Calculated properties

Ti3VPt12 (space group P4/mmm) was studied in r²SCAN, where its E_hull equals 0.0 meV atom⁻¹, its cohesive energy (E_coh) equals 6.25 eV per atom, its N(EF) equals 0.37 per eV per atom, its bare electronic specific heat coefficient γ equals 13.8 mJ/(mol K²), its density equals 17.51 g/cm^3 and its formation energy E_f calculated with spin–orbit coupling (SOC) equals -0.802 eV per atom.
Within r²SCAN+rVV10, Y5Te3 (space group P63/mcm) is found to have an E_hull of 95 meV atom⁻¹, a cohesive energy (E_coh) of 4.76 eV per atom, a N(EF) of 0.51 per eV per atom, a bare electronic specific heat coefficient γ of 9.68 mJ/(mol K²), a density of 6.38 g/cm^3 and a formation energy E_f calculated with spin–orbit coupling (SOC) of -1.100 eV per atom.
VMo4Al (space group C2/m) was studied in r²SCAN, where its E_hull equals 103 meV atom⁻¹, its cohesive energy (E_coh) equals 5.25 eV per atom, its N(EF) equals 0.68 per eV per atom, its bare electronic specific heat coefficient γ equals 9.54 mJ/(mol K²) and its density equals 8.48 g/cm^3.
Within r²SCAN+rVV10, ordered Sn2Se2.5S0.5 (space group C2/m) is found to have an E_hull of 75 meV atom⁻¹, a cohesive energy (E_coh) of 3.44 eV per atom, a N(EF) of 0.28 per eV per atom, a bare electronic specific heat coefficient γ of 3.35 mJ/(mol K²), a density of 5.62 g/cm^3 and a formation energy E_f calculated with spin–orbit coupling (SOC) of -0.388 eV per atom.